DFT results

Q: What does MACE-MPA-0 (machine-learned potential) give for Bi₂Cs₂Pt in Cmcm, No. 63?
A: The unit cell volume is 857.7 Å³, the number of atoms in the cell is 20 and the volume per atom is 42.89 Å³.

Q: What does r²SCAN give for CSbZr₂ in P6₃/mmc, No. 194?
A: The unit cell volume is 144.2 Å³ and the number of atoms in the cell is 8.

Q: What does GGA-PBEsol give for AuCa₄Ir₄Ru₃ in P2/m, No. 10?
A: The unit cell volume (Z = 1) is 212.2 Å³.

Q: What does r²SCAN give for BiBrCaO₂ in I4mm, No. 107?
A: The unit cell volume (Z = 2) is 197.8 Å³ and the volume per atom is 19.78 Å³.

Task: estimate the r²SCAN result for AuInLaPdSn in P4/nmm, No. 129.
Answer: unit cell volume (Z = 2) 234.4 Å³

Q: What does r2SCAN+rVV10 give for ScSe in P63/mmc?
A: The unit cell volume is 81.76 Å³, the number of atoms in the cell is 4 and the volume per atom is 20.44 Å³.

Q: What does r2SCAN+rVV10 give for CuHg2BSe4 in I-4?
A: The unit cell volume is 353.8 Å³, the number of atoms in the cell is 16 and the volume per atom is 22.11 Å³.

Task: estimate the GGA-PBEsol result for AgCuZn₂ in P4/mmm, No. 123.
Answer: unit cell volume (Z = 1) 54.88 Å³

Q: What does GGA-PBEsol give for AgCo₄Ti₃ in P3m1, No. 156?
A: The unit cell volume is 105.6 Å³ and the number of atoms in the cell is 8.

Task: estimate the r2SCAN+D3(BJ) result for pyrite IrO₂.
Answer: unit cell volume 115.5 Å³ and number of formula units Z 4

Q: What does GGA-PBEsol give for B₄Co₂Mo in Immm, No. 71?
A: The unit cell volume is 112.2 Å³ and the number of atoms in the cell is 14.

Task: estimate the r2SCAN+U result for LaYMn2O6 in Pmc21.
Answer: unit cell volume (20 atoms) 238.2 Å³ and volume per atom 11.91 Å³